Computed values

| Compound | System | Theory | Mean Fermi speed [10⁵ m/s] |
|---|---|---|---|
| D022 vanadium trialuminide | 6 GPa | PBEsol | 2.209 |